First-principles data

DFT (r2SCAN) gives HfZrTi6Mn4 [I4/mmm] a cell volume V of 368.4 Å³ and a number of formula units Z of 2. HSE06+D3 predicts that antifluorite Mg2Sn [Fm-3m] has a unit cell volume of 292.7 Å³, a number of formula units Z of 4 and a volume per atom of 24.39 Å³. DFT (LDA) predicts that RuBC [Amm2, orthorhombic] has a cell volume (6 atoms) of 52.58 Å³. DFT (r2SCAN) gives MgNbIrZn [F-43m] a cell volume V of 249.8 Å³ and a number of formula units Z of 4. DFT (r2SCAN) predicts that MnP-type iron arsenide has a unit cell volume of 111.9 Å³ and a number of formula units Z of 4. DFT (PBE) gives rock-salt InN [Fm-3m] a unit cell volume (Z = 4) of 104.7 Å³ and a volume per atom of 13.08 Å³. DFT (LDA) gives CsICl6 [R-3, rhombohedral] a unit cell volume (hexagonal axes) of 648.3 Å³, a number of atoms in the cell of 24 and a volume per atom of 27.01 Å³. DFT (r2SCAN) gives ScAl2CNO [R-3m, rhombohedral] a volume of the unit cell (hexagonal axes) of 400.9 Å³ and a number of atoms in the cell of 36. r2SCAN+rVV10 gives (PHF2)(HPOF2) [P-1, triclinic] a volume of the unit cell of 246.6 Å³ and a number of atoms in the cell of 18. rigid-ion Morse (force field) predicts that ordered Sr0.2Ca0.8O [C2/m, monoclinic] has a unit cell volume (20 atoms) of 284.7 Å³ and a volume per atom of 14.24 Å³. DFT (PBEsol) gives ordered Sc0.6In0.4N [R-3m, rhombohedral] a volume of the conventional unit cell (hexagonal axes) of 351.2 Å³ and a number of atoms in the cell of 30. DFT (r2SCAN) gives VW6BC2 [Cmc2_1, orthorhombic] a unit cell volume (40 atoms) of 489.2 Å³. revPBE gives O3-NaCoO2 [R-3m] a volume of the conventional unit cell (hexagonal axes, Z = 3) of 119.4 Å³ and a volume per atom of 9.949 Å³. BLYP gives NbPt2 [I4/mmm, tetragonal] a unit cell volume (Z = 2) of 104.4 Å³. PET-OMat-S (machine-learned potential) gives YScAl2N4 [Cmmm, orthorhombic] a unit cell volume (Z = 2) of 178.7 Å³. DFT (PBEsol) predicts that Ga3AlN2As2 [P3m1, trigonal] has a unit-cell volume of 130.8 Å³ and a number of atoms in the cell of 8. r2SCAN+D3(BJ) predicts that ThSe2Cl2 [C2/m, monoclinic] has a cell volume V (Z = 4) of 592.1 Å³. DFT (PBEsol) predicts that LiRuAl2 [P4/mmm] has a cell volume V of 55.32 Å³ and a number of formula units Z of 1. r2SCAN+rVV10 gives MoP3S2 [R-3m, rhombohedral] a conventional cell volume (hexagonal axes, 36 atoms) of 719.3 Å³. DFT (LDA) gives Pb2ZnO3 [P-3m1] a conventional cell volume of 85.17 Å³ and a number of atoms in the cell of 6. r2SCAN+SOC gives La4Zn2In [R-3m] a unit-cell volume (hexagonal axes, Z = 3) of 626.4 Å³. DFT (r2SCAN) predicts that perovskite InCrO3 has a unit-cell volume of 209.6 Å³ and a number of formula units Z of 4. HSEsol gives lutetium oxide (Lu2O3) [Ia-3, cubic] a unit cell volume (Z = 16) of 1094 Å³. DFT (PBEsol) predicts that BaMnSb2 [I4/mmm, tetragonal] has a unit cell volume of 463.3 Å³ and a number of formula units Z of 4.